Crystal; Space group; Method; Remark; Result
Hf12PN15; R3; r²SCANh; -; magnetic moment 0.00 μB/formula unit
SrRuO2S; P4/mmm; GGA-PBEsol; doubtful; total spin moment per formula unit 0.42 μB
InSnF3; R3c; optB86b-vdW; -; total magnetic moment 0.00 μB per formula unit
TiSn3Ge4O12; P-1; r2SCAN meta-GGA; -; magnetic moment 0.00 μB/formula unit
NbReS2Se2; P3m1; GGA-PBE; -; magnetic moment 0.29 μB/formula unit
Na3LaBr6; P21/c; r²SCAN+rVV10; -; M_tot 0.00 μB per formula unit
MnCo4Al2Cd; Pmmm; HSE06 hybrid DFT; "doubtful: the cell isn't fully relaxed; another spin order may be lower"; magnetic moment 10.36 μB per formula unit
La3Si2; P4/mbm; GGA-PBE; -; magnetic moment 0.00 μB/formula unit
Ga(NH2)F2; Amm2; HSE06+D3; -; net moment 0.00 μB/formula unit
MgAgSb; I-4c2; r²SCANh; -; net moment per formula unit 0.00 μB
VSSe; P3m1; r2SCAN meta-GGA; doubtful; total spin moment 0.91 μB/formula unit
Gd4TeSeS4; P2/m; r²SCAN+D3; -; magnetic moment per formula unit 0.00 μB
Sr2PtAg; Amm2; GGA-PBE; -; net magnetic moment 0.00 μB/formula unit
Ga2(BO3)F3; R32; r2SCAN meta-GGA; -; total spin moment 0.00 μB per formula unit
FeCoPtNi; Pmmm; r2SCAN meta-GGA; -; net magnetic moment 5.92 μB per formula unit
VRhCo4; F-43m; GGA-PBEsol; "doubtful; another spin order may be lower"; net magnetic moment 5.50 μB per formula unit